Cu2RhSe4 in P2/m was studied in DFT (r2SCAN), where its elastic constant (C46) equals 13.2 GPa. MnPS in P21/c was studied in DFT (r2SCAN), where its formation energy equals -0.50 eV/atom. Within SG4, Ba3Zn4Ga2 in C2/m (remark: doubtful: the cells may differ in a second way, such as a distortion that only some of them made, so their differences needn't come from the stated change) is found to have a density of states within about 0.4 eV of the Fermi level of 0.855 states/eV per atom. PtSe in R-3m was studied in rVV10, where its bulk modulus equals 67 GPa. Mn2Ga in I4/mmm was studied in DFT (r2SCAN), where its largest spin moment within a sphere equals 3.68 μB. Within DFT (r2SCAN), In3Al in P4/mmm is found to have a mean interband ε2 from 800 to 2500 nm of 83. Within DFT (r2SCAN), MnNiIr2 in P4/mmm is found to have a volume of 12.9 Å³/atom. SrNi6Zn6 in Immm was studied in DFT (r2SCAN), where its volume equals 13.6 Å³/atom. Within DFT (r2SCAN), YIrSi3 in I4mm is found to have a plasma frequency of 4.17 eV, a rms Fermi velocity of 6.81 ×10⁵ m/s, a resistivity times mean free path of 20.1 ×10⁻¹⁶ Ω m², a lowest plasma frequency of 4.17 eV, a highest plasma frequency of 4.18 eV and a resistivity times mean free path along best axis of 18.1 ×10⁻¹⁶ Ω m². Within DFT (r2SCAN), Rh6Ir2Pt in C2/m is found to have a formation energy of -0.03 eV/atom. C9H3Co2FO6 in C2/c was studied in r2SCAN+rVV10, where its formation energy equals -0.73 eV/atom. Within HSE06+SOC, holes in La2HfO5 in Pnma is found to have a Seebeck coefficient at 600 K (doping 1e+18 per cm³) of 794 μV/K, a Seebeck coefficient at 600 K (doping 1e+19 per cm³) of 596 μV/K, a Seebeck coefficient at 600 K (doping 1e+20 per cm³) of 398 μV/K and a Seebeck coefficient at 600 K (doping 1e+21 per cm³) of 201 μV/K. Within DFT (r2SCAN), Sr2Ag7In in P-4m2 is found to have a mean Bader basin volume (Sr) of 20.5 Å³, a mean Bader basin volume (Ag) of 24.5 Å³ and a mean Bader basin volume (In) of 24.4 Å³. Within r2SCAN+rVV10, a 6H SiC(0001)B/GaS(0001) (P63/mmc) stack is found to have a work of separation of 0.50 J/m², a shortest distance across of 2.37 Å and an interface dipole of 0.78 eV. The (010) surface of Rb2PdSe2 in Immm (ending in Se over Rb2Pd, from the bulk band edges) was studied in r2SCAN+rVV10, where its surface ionization energy equals 4.97 eV. barium zinc fluoride (BaZnF4) in I41/a was studied in hybrid DFT (HSE06), where its calculated band gap equals 7.54 eV. Within DFT (r2SCAN), CoPd2S4 in Imma is found to have a states at the Fermi level of 0.46 per eV per atom. Within DFT (r2SCAN), SrCu4Au3O12 in Im-3 is found to have an elastic constant (C11) of 282 GPa, an elastic constant (C12) of 133 GPa and an elastic constant (C44) of 91.1 GPa. Within LAK, W2NiAl3 in R-3m (uniaxial [0001] strain of -1.5%) is found to have a density of states within about 0.2 eV of the Fermi level of 0.376 states/eV per atom. LaBiO3 in C2/c was studied in r2SCAN shifted to the HSE06 gap, where its refractive index at long wavelengths equals 2.04, its electronic permittivity equals 4.18, its refractive index at 589 nm equals 2.10, its birefringence at long wavelengths equals 0.055, its birefringence at 589 nm equals 0.063 and its Abbe number equals 25. Within DFT (r2SCAN), Sc2S2Te in Immm (under biaxial strain of +1.5% in the (100) plane) is found to have a lattice constant a of 3.886 Å, a lattice constant b of 5.176 Å, a lattice constant c of 12.83 Å, a density of 3.625 g/cm³, a mean distance to the nearest neighbour of 2.642 Å and a shortest distance from S to its first shell of neighbours of 2.572 Å. Within r2SCAN+SOC, hole transport in Ag8Te3Se in P1 (remark: The undoped crystal's own electrons and holes change the coefficient by 10 μV/K or more up to 10¹⁹ per cm³ at 600 K and up to 10²⁰ at 900 K, and the second set's often at heavier doping and lower temperature too. Those values, of which some even have their sign reversed, hang on the gap, and on giving electrons and holes the same relaxation time. r2SCAN usually makes a gap too narrow. HSE06 gives these bands a gap of 0.56 eV) is found to have a Seebeck coefficient at 900 K (doping 1e+18 per cm³) of -107 μV/K, a Seebeck coefficient at 900 K (doping 1e+19 per cm³) of -20 μV/K, a Seebeck coefficient at 900 K (doping 1e+20 per cm³) of 252 μV/K and a Seebeck coefficient at 900 K (doping 1e+21 per cm³) of 106 μV/K. Within DFT (r2SCAN), Sr3La2Sb4 in Pnma is found to have a volume of 35.2 Å³/atom. Within DFT (r2SCAN), RuInSn2 in Cmcm is found to have a field gradient Vzz (Ru) of -3.08 ×10²¹ V/m², a field gradient's asymmetry (Ru) of 0.46, a quadrupole coupling size (Ru) of 34.3 MHz, a highest NQR line (Ru) of 9.90 MHz, a field gradient Vzz (In) of 21.3 ×10²¹ V/m² and a field gradient's asymmetry (In) of 0.91.